First-principles data

We ran SOGGA11 on K4F3Br [#47] (remark: doubtful) and found that its hole mass (harmonic mean over directions) is 6.759 m_e.

We ran PBEsol+D3(BJ) on In2Al3AsSb4 [#8] and found that its hole mass (harmonic mean over directions) is 0.102 m_e.

We ran LDA on orthorhombic KAlO2 (remark: doubtful) and found that its hole mass (harmonic mean over directions) is 3.256 m_e.

When CaAgTeCl [R-3m] is calculated with r2SCAN+D3(BJ), the hole mass (harmonic mean over directions) is 0.572 m_e.